{"compound": "amorphous Cu0.31Zr0.27Zn0.26Si0.16", "method": "r²SCAN", "remark": "a learned potential made the glass; some cells are partly ordered; this method failed its lab check", "total thermal conductivity at 600 K [W/(m·K)]": 7.97}
{"compound": "amorphous Cu0.64La0.23Al0.13", "method": "r²SCAN", "remark": "a learned potential made the glass; this method failed its lab check", "total thermal conductivity at 600 K [W/(m·K)]": 10.6}
{"compound": "amorphous Mo0.74Si0.26", "method": "r²SCAN", "remark": "a learned potential made the glass; this method failed its lab check", "total thermal conductivity at 600 K [W/(m·K)]": 10.7}
{"compound": "amorphous W0.65Si0.35", "method": "r²SCAN", "remark": "a learned potential made the glass; this method failed its lab check", "total thermal conductivity at 600 K [W/(m·K)]": 8.94}
{"compound": "amorphous W0.56N0.34B0.1", "method": "r²SCAN", "remark": "a learned potential made the glass; this method failed its lab check", "total thermal conductivity at 600 K [W/(m·K)]": 6.71}
{"compound": "amorphous W0.62Zn0.38", "method": "r²SCAN", "remark": "a learned potential made the glass; some cells are partly ordered; this method failed its lab check", "total thermal conductivity at 600 K [W/(m·K)]": 8.53}